Calculated properties

cotunnite-type CaH2 (Pnma) by PET-OMat-S (machine-learned potential) → unit cell volume (12 atoms) 142.5 Å³